First-principles data

Formula	Space group	Functional	Result
CaScTaPt2	I-4m2	r2SCAN meta-GGA	volume of the unit cell (Z = 2) 215.7 Å³
CsLa(SO4)2	P21/c	r2SCAN meta-GGA	volume of the unit cell (Z = 4) 757.0 Å³
Lu4O4HF3	No. 6	DFT (PBEsol)	volume of the unit cell (Z = 1) 145.6 Å³; volume per atom 12.13 Å³
Ba2ZrPbO6	No. 87	r²SCAN+rVV10	volume of the unit cell 301.5 Å³; number of formula units Z 2
NaIn3	No. 139	AM05	volume of the unit cell 200.9 Å³; number of atoms in the cell 8
Sc2AuZn	P4/mmm	r2SCAN meta-GGA	volume of the unit cell (4 atoms) 75.52 Å³
SmCoSn2	No. 63	DFT (PBE)	volume of the unit cell (Z = 8) 712.6 Å³
KNaHfF6	No. 149	WC	volume of the unit cell (9 atoms) 162.8 Å³